a-La$_{18.18}$Hf$_{18.18}$O$_{63.64}$, point defect $\mathrm{Mg_{La}}$ | hybrid DFT (HSE06) (remark: this method missed its lab check; a learned potential made the glass) | spread (1σ) across sites of the vertical defect level above E$_v$ for charge 0 to -1 0.41 eV
a-Nb$_{28.57}$O$_{71.43}$, point defect $\mathrm{Ag_{i}}$ | hybrid DFT (HSE06) (remark: this method missed its lab check; a learned potential made the glass) | spread (1σ) across sites of the vertical defect level above E$_v$ for charge +2 to +1 0.38 eV
a-Hf$_{12.5}$Al$_{25}$O$_{62.5}$, holes trapped by the film itself | hybrid DFT (HSE06) (remark: this method missed its lab check; a learned potential made the glass) | spread (1σ) across sites of the vertical defect level above E$_v$ for charge +2 to +1 0.21 eV | spread (1σ) across sites of the vertical defect level above E$_v$ for charge +1 to 0 0.40 eV
amorphous ZrSiO4, V on Zr's site | hybrid DFT (HSE06) (remark: this method missed its lab check; a learned potential made the glass; only 3 of 6 sites gave a value; often inside a band) | spread (1σ) across sites of the vertical defect level above E$_v$ for charge -1 to -2 0.20 eV
a-Te$_{33.33}$O$_{66.67}$, point defect $\mathrm{Ni_{Te}}$ | hybrid DFT (HSE06) (remark: this method missed its lab check; a learned potential made the glass; only 2 of 6 sites gave a value) | spread (1σ) across sites of the vertical defect level above E$_v$ for charge 0 to +1 0.14 eV
a-Al$_{40}$O$_{60}$, point defect $\mathrm{Gd_{Al}}$ | hybrid DFT (HSE06) (remark: this method missed its lab check; a learned potential made the glass; only 2 of 6 sites gave a value) | spread (1σ) across sites of the vertical defect level above E$_v$ for charge +1 to 0 0.26 eV